Simulation summary

Ho2O3 (space group P-3m1) | r2SCAN-L (remark: not the ground state) | conventional cell volume (5 atoms) 67.35 Å³
ordered Sr$_{0.5}$Ca$_{0.5}$I$_{2}$ (space group Cmmm) | DFT (LDA) | conventional cell volume 506.0 Å³ | number of atoms in the cell 12 | volume per atom 42.17 Å³
Ba$_{2}$MgS$_{3}$ (space group P$\bar{3}$m1) | PET-OMat-S (machine-learned potential) | conventional cell volume (Z = 1) 166.8 Å³ | volume per atom 27.80 Å³
Cu$_{2}$Zn$_{3}$NiV$_{4}$O$_{16}$ (space group C2/m) | r2SCAN+U | conventional cell volume 571.0 Å³ | number of atoms in the cell 52
CsGaF$_{4}$ (space group P4/mmm) | DFT (r2SCAN) | conventional cell volume (6 atoms) 97.11 Å³
γ-CuTi-type TiAg | DFT (LDA) | conventional cell volume (Z = 2) 64.07 Å³
zirconium oxysulfide (ZrOS) (space group P$\bar{4}$m2) | DFT-PBEsol | conventional cell volume (Z = 2) 113.6 Å³
Hf2Pd (space group I4/mmm) | DFT (r2SCAN) | conventional cell volume (Z = 2) 115.6 Å³
AlAg (space group P4/nmm) | DFT-PBEsol | conventional cell volume 64.93 Å³ | number of formula units Z 2
BiPdO2I (space group Cmcm) | hybrid DFT (HSE06) | conventional cell volume (Z = 4) 411.4 Å³
ordered NaTa$_{0.5}$Nb$_{0.5}$O$_{3}$ (space group R3) | DFT-PBEsol | conventional cell volume (hexagonal axes, 30 atoms) 356.7 Å³ | volume per atom 11.89 Å³
GeTeS (space group P2$_{1}$/c) | r2SCAN+rVV10 | conventional cell volume 357.0 Å³ | number of atoms in the cell 12
In$_{2}$PAs (space group P3m1) | DFT (r2SCAN) | conventional cell volume 108.3 Å³ | number of formula units Z 1
CoNiAl$_{2}$ (space group P4/mmm) | DFT-PBEsol | conventional cell volume (4 atoms) 45.99 Å³
Ni3SnO5 (space group P-31m) | r2SCAN+U+rVV10 | conventional cell volume (18 atoms) 246.6 Å³
Tb$_{16}$FeP$_{15}$ (space group Im$\bar{3}$m) | DFT (r2SCAN) | conventional cell volume (Z = 2) 1485 Å³